DFT results

PBEsol predicts that a neutral Te vacancy (next to 6 Ba) in Ba2SnTe3 (P-3m1) (24-atom cell, from the pure elements) has a formation energy of 3.91 eV.
r²SCAN predicts that a neutral Sr vacancy in SrAl12O19 (P63/mmc) (Sr-rich) has a formation energy of 10.44 eV.
r²SCAN gives a neutral O vacancy in SrNb8O14 (Pbam) (site 4h at 0.23 0.68 0.5, O-rich) a formation energy of 5.12 eV.
AM05 gives the neutral In self-interstitial in Y6In2CO (No. 225) (30-atom host supercell, chemical potentials taken from the elemental phases) (remark: doubtful: it includes the strain energy of another functional's geometry) a formation energy of 3.21 eV.
r²SCAN gives a neutral vacant N site in Zr2InN (No. 194) (N-rich growth conditions) a formation energy of 4.59 eV.
r²SCAN gives a neutral Al antisite on the Ga site in GaAl2N3 (No. 129) (48-atom host supercell, chemical potentials taken from the elemental phases) a formation energy of -2.57 eV.
r2SCAN+D3(BJ)-ATM predicts that a neutral vacant Rh site in Ru2RhAl3 (No. 164) (36-atom host supercell, chemical potentials taken from the elemental phases) has a formation energy of 2.95 eV.
SCAN+rVV10 predicts that a neutral vacant Hf site in HfGa2 (No. 65) (36-atom cell, Hf-rich growth conditions) (remark: doubtful: it includes the strain energy of another functional's geometry) has a formation energy of 2.68 eV.
optB88-vdW predicts that a neutral vacant In site in InGa3As2Sb2 (No. 5) (32-atom host supercell, chemical potentials taken from the elemental phases) (remark: doubtful: it includes the strain energy of another functional's geometry) has a formation energy of 1.69 eV.
r2SCAN+rVV10+SOC predicts that the neutral Sn self-interstitial in PdSnS (No. 29) (24-atom host supercell, chemical potentials taken from the elemental phases) has a formation energy of 4.36 eV.
BEEF-vdW predicts that a neutral vacant Cl site (site 1 of 3) in MoOCl3 (No. 5) (30-atom host supercell, chemical potentials taken from the elemental phases) (remark: doubtful: it includes the strain energy of another functional's geometry) has a formation energy of 2.53 eV.
PET-OMAD-S (machine-learned potential) predicts that a neutral vacant Zr site (site 2 of 2) in HfZr6In (No. 187) (24-atom host supercell, chemical potentials taken from the elemental phases) has a formation energy of 2.26 eV.